Calculated properties

PBEsol+DMFT gives rhombohedral Fe3CoSi4 in R3, no. 146 (biaxial ε_∥ = +2.4%, (0001) plane) an electronic specific heat coefficient C_el/T of 44.264 mJ/(mol K²).

PBEsol+DMFT predicts that monoclinic MoVW2Se8 in P2, no. 3 has an electronic specific heat coefficient C_el/T of 13.09 mJ/(mol K²).